Computed values

C14H14B2N2O12Pt [P-1] was studied in r2SCAN+rVV10, where its unit-cell volume (Z = 1) equals 428.8 Å³.

Ag5SbSe4 [C2/m] was studied in SOGGA, where its unit cell volume equals 418.6 Å³ and its number of atoms in the cell equals 20.

monoclinic perovskite bismuth manganese trioxide [C2/c] was studied in optB86b-vdW, where its unit cell volume equals 484.4 Å³ and its number of atoms in the cell equals 40.

Within PET-OMat-S (machine-learned potential), niobium gallium carbide MAX phase is found to have a unit-cell volume (Z = 2) of 118.2 Å³ and a volume per atom of 14.77 Å³.

Within PET-OMat-S (machine-learned potential), Ta2Ti3Si [P6_3/mmc] (remark: doubtful: it relaxed to a cell whose proportions differ from the given one's by over 8%) is found to have a unit cell volume (12 atoms) of 202.1 Å³.

Within r2SCAN, Pd4Te [P-42_1c] is found to have a volume of the conventional unit cell (Z = 2) of 171.7 Å³ and a volume per atom of 17.17 Å³.

Within r2SCAN, Zr2TeO6 [P21/c] is found to have a unit cell volume (72 atoms) of 918.7 Å³.

wulfenite (PbMoO4) [I41/a] was studied in MS2, where its unit cell volume equals 355.4 Å³, its number of formula units Z equals 4 and its volume per atom equals 14.81 Å³.

Within PET-MAD-S 1.6 (machine-learned potential), RaCd2Sb2 [P-3m1] is found to have a unit-cell volume (5 atoms) of 171.0 Å³ and a volume per atom of 34.20 Å³.

CsSrH3 [Pm-3m] was studied in r2SCAN, where its cell volume equals 114.9 Å³, its number of atoms in the cell equals 5 and its volume per atom equals 22.99 Å³.

Hf3CuCo2 [P-3m1] was studied in PBEsol, where its volume of the conventional unit cell equals 186.7 Å³ and its number of atoms in the cell equals 12.

tetragonal perovskite SrTaNO2 was studied in MACE-MPA-0 (machine-learned potential), where its cell volume V (20 atoms) equals 267.3 Å³ and its volume per atom equals 13.36 Å³.

Within r2SCAN, Zr3CuPd2Al3 [P-62m] is found to have a unit cell volume of 155.9 Å³ and a number of atoms in the cell of 9.

LaPTe3 [P21/m] was studied in PBE, where its conventional cell volume (Z = 2) equals 301.1 Å³ and its volume per atom equals 30.11 Å³.

Within MEAM (force field), Co4Ni2Al9 [R3] is found to have a unit cell volume (hexagonal axes, Z = 3) of 620.9 Å³.

Co4Ni6CuRu [I4/mmm] was studied in PBEsol, where its volume of the unit cell (Z = 2) equals 258.6 Å³ and its volume per atom equals 10.78 Å³.